Compound, Symmetry, Theory, Result
MnFeIr6, P4/mmm, r²SCAN, closest Fe–Ir contact distance 2.69 Å; shortest Ir–Ir distance 2.69 Å; closest Mn–Ir contact distance 2.70 Å
Na2CdGe2Se6, Cc, r2SCAN+rVV10, closest Ge–Se contact distance 2.30 Å; closest Cd–Se contact distance 2.63 Å; closest Na–Se contact distance 2.90 Å
Ti5Ta2Nb, Fmm2, r²SCAN, closest Ti–Nb contact distance 2.79 Å; closest Ti–Ta contact distance 2.79 Å; shortest Ti–Ti distance 2.80 Å
Sc4Al3, P6/mmm, r²SCAN, shortest Sc–Sc distance 2.65 Å; shortest Al–Al distance 2.74 Å; closest Sc–Al contact distance 3.04 Å
KTl2NpBr8, C2/m, r2SCAN+rVV10, closest Np–Br contact distance 2.74 Å; closest Tl–Br contact distance 2.78 Å; closest K–Br contact distance 3.17 Å
Mg6Ga5Sn, Immm, r²SCAN, closest Mg–Ga contact distance 2.89 Å; closest Mg–Sn contact distance 3.05 Å
Sn2GeI6, P-31m, r2SCAN+rVV10, closest Ge–I contact distance 3.03 Å; closest Sn–I contact distance 3.17 Å
MgInAl, C2/m, r²SCAN, shortest Al–Al distance 2.80 Å; shortest In–In distance 2.93 Å; closest Mg–Al contact distance 2.99 Å
cervantite (SbO2), -, r²SCAN, closest Sb–O contact distance 1.95 Å
Pt3ZnAl2, P4/mmm, r²SCAN, closest Pt–Al contact distance 2.61 Å; closest Pt–Zn contact distance 2.74 Å
NaFeP2O8, P-1, r2SCAN+U, shortest O–O distance 1.49 Å; closest P–O contact distance 1.50 Å; closest Fe–O contact distance 1.96 Å; closest Na–O contact distance 2.36 Å
MgBe2N2, P-3m1, r²SCAN, closest Be–N contact distance 1.76 Å; closest Mg–N contact distance 2.20 Å